Calculated properties

r²SCAN, harmonic, at constant volume gives thiospinel Ti2CuS4 (element: Cu) a harmonic heat capacity at 298 K by r2SCAN of 156.1 J/(mol K).
r2SCAN meta-GGA predicts that NiSn with 1/10 of the Ni sublattice occupied by Pt has a volume change vs. the unreacted elements of -9.94 %, a heat of formation of -0.312 eV/atom and an energy relative to competing phases of 0.00070 eV/atom.
a learned potential, harmonic, on a structure that the potential relaxed and DFT didn't predicts that VTaO5 (#14) has an edge ratio ν_high/ν_low of the lowest-lying vibrational band gap predicted by an ML potential (1 for a gapless spectrum) of 1.41, a zero-point energy from a machine-learned potential of 71.6 meV atom⁻¹ and a vibrational contribution to the entropy at T = 298 K (ML potential) of 147.7 J/(mol K).
r²SCAN+rVV10 gives LaIBr (Cmcm) an energy above the hull (EAH) of 23 meV atom⁻¹, a cohesive energy of 4.23 eV per atom, a DOS at the Fermi level of 0.34 per eV per atom, a γ_bare of 2.37 mJ/(mol K²), a mass density of 5.72 g/cm^3 and a formation enthalpy with spin-orbit coupling of -1.834 eV per atom.
r2SCAN meta-GGA predicts that La2CoIn (P4/mmm) has an energy above the hull (EAH) of 93 meV atom⁻¹, a cohesive energy of 4.03 eV per atom, a DOS at the Fermi level of 0.62 per eV per atom, a γ_bare of 5.84 mJ/(mol K²) and a mass density of 6.92 g/cm^3.
PBEsol+DMFT predicts that Ir8Rh (#139) has an electronic specific-heat coefficient γ of 20.673 mJ/(mol K²).
PBEsol+DMFT predicts that Ni2HfB2 (#69) has an electronic specific-heat coefficient γ of 6.720 mJ/(mol K²).
r²SCAN+rVV10 predicts that CoGd5Sb2 (#62) has an energy above the hull (EAH) of 0.0 meV atom⁻¹, a cohesive energy of 4.81 eV per atom, a DOS at the Fermi level of 0.51 per eV per atom, a γ_bare of 9.52 mJ/(mol K²), a mass density of 8.39 g/cm^3 and a formation enthalpy with spin-orbit coupling of -0.806 eV per atom.
r2SCAN meta-GGA gives In2Ni2Mg (#164) an energy above the hull (EAH) of 4 meV atom⁻¹, a cohesive energy of 3.38 eV per atom, a DOS at the Fermi level of 0.42 per eV per atom, a γ_bare of 4.95 mJ/(mol K²) and a mass density of 7.23 g/cm^3.
r2SCAN meta-GGA predicts that the Cu3Sn crystal has a volume change vs. the unreacted elements of -9.40 %, a heat of formation of -0.744 kJ/mol and an energy relative to competing phases of 9.2 kJ/mol.
PET-OMAD-S (machine-learned potential) predicts that GeSi5C6 (C222) has a minimum optical phonon frequency ω_min at the Γ point (imaginary modes negative) of 240.4 cm-1, an orientation-averaged linear thermal expansion coefficient αL(300 K) of 2.612 ×10⁻⁶ K⁻¹, a Gruneisen gamma at 300 K of 0.730, a constant-pressure heat capacity (Cp) at 300 K of 170.6 J/(mol K) and a S at 298.15 K of 114.96 J/(mol K).
r²SCAN+U, quasi-harmonic to first order, at constant pressure, with the electrons' part, if any gives Mn4CaO5 (#87) a CP (r²SCAN+U, T = 300 K) of 218 J/(mol K).